Simulation summary

| compound | space group | method | result |
|---|---|---|---|
| RbSiHSe3 | C2/m | r2SCAN + spin-orbit coupling | spin splitting of the valence band 0.00 meV; coefficient α of the SOC-induced valence-band spin splitting 0.00 eV Å; conduction-band spin splitting 0.00 meV; CB spin-splitting coefficient α 0.00 eV Å |
| silver tetrafluoroaurate (AgAuF4) | C2/c, monoclinic | r2SCAN + spin-orbit coupling | spin splitting of the valence band 0.00 meV; coefficient α of the SOC-induced valence-band spin splitting 0.00 eV Å; conduction-band spin splitting 0.00 meV; CB spin-splitting coefficient α 0.00 eV Å |
| C7H5N | C2/c | r2SCAN + spin-orbit coupling | spin splitting of the valence band 0.00 meV; coefficient α of the SOC-induced valence-band spin splitting 0.00 eV Å; conduction-band spin splitting 0.00 meV; CB spin-splitting coefficient α 0.00 eV Å |
| SnMgRb2Te4 | I-42m, tetragonal | r2SCAN + spin-orbit coupling | spin splitting of the valence band 0.00 meV; conduction-band spin splitting 0.00 meV; CB spin-splitting coefficient α 0.08 eV Å |
| ThBr3Cl | C2/m | r2SCAN + spin-orbit coupling | spin splitting of the valence band 0.00 meV; coefficient α of the SOC-induced valence-band spin splitting 0.00 eV Å; conduction-band spin splitting 0.00 meV; CB spin-splitting coefficient α 0.00 eV Å |
| PdTiLa2As2O2 | P-4m2, tetragonal | r2SCAN + spin-orbit coupling | spin splitting of the valence band 19 meV; coefficient α of the SOC-induced valence-band spin splitting 0.50 eV Å; conduction-band spin splitting 8 meV |
| palladium(II) diphosphate (Pd2P2O7) | C2/m, monoclinic | r2SCAN + spin-orbit coupling | spin splitting of the valence band 0.00 meV; coefficient α of the SOC-induced valence-band spin splitting 0.00 eV Å; conduction-band spin splitting 0.00 meV; CB spin-splitting coefficient α 0.00 eV Å |
| Li3As11 | Cm, monoclinic | r2SCAN + spin-orbit coupling | spin splitting of the valence band 0.00 meV; coefficient α of the SOC-induced valence-band spin splitting 0.10 eV Å; conduction-band spin splitting 0.00 meV; CB spin-splitting coefficient α 0.10 eV Å |